First-principles data

According to r2SCAN with independent particles and HSE06's gap, where absorption reaches 1 per μm, β-strontium cyanamide (#166) (at the r²SCAN equilibrium geometry) (remark: by direct transitions alone, 1.09 eV above the indirect gap) has a calculated optical band gap of 5.48 eV.
According to G0W0 and the Bethe-Salpeter equation, for the lowest exciton, which may be dark or indirect, LaRhO3 (Pnma) (on the r2SCAN structure) has a calculated optical band gap of 1.45 eV. When LaRhO3 (Pnma) is measured, the band gap is 1.35 eV.